bismuth tungstate [P42/mnm], free holes / HSE06 + SOC / highest power factor over relaxation time (with a coefficient of at least 100 microvolt per K, 300 K): 5.8 ×10¹⁰ W/(m K² s)
zinc-blende ZnTe, electron carriers / r2SCAN + SOC / highest power factor over relaxation time (with a coefficient of at least 100 microvolt per K, 300 K): 1.3 ×10¹⁰ W/(m K² s) / highest power factor over relaxation time (with a coefficient of at least 100 microvolt per K, 600 K): 41 ×10¹⁰ W/(m K² s)